{"compound": "lanthanum aluminum silicide LaAl2Si2", "space_group": "P-3m1, #164", "system": "neutral La vacancy (VLa), 45 atoms per supercell", "method": "r2SCAN+SOC", "DOS near EF (about ±0.4 eV) [states/eV per atom]": 0.281}
{"compound": "chromium titanium oxide CrTiO3", "space_group": "R3c, #161", "method": "r2SCAN+U", "largest local moment [μ_B]": 2.37, "Js [T]": 0.46, "energy gain of the FM state over the most stable alternative spin configuration [meV per magnetic atom]": -36}
{"compound": "K2EuNb6Cl18", "space_group": "R-3", "method": "r²SCAN", "europium site moment [μ_B]": 6.78}
{"compound": "CsAs4F13", "space_group": "I-4, #82", "method": "r²SCAN", "bulk-to-shear modulus ratio": 2.33, "longitudinal speed of sound [km s⁻¹]": 2.58, "transverse wave speed cT [km s⁻¹]": 1.35, "average elastic wave velocity vm [km s⁻¹]": 1.51, "T_Debye [K]": 175, "minimal lattice thermal conductivity (k_min) [W/(m·K)]": 0.44}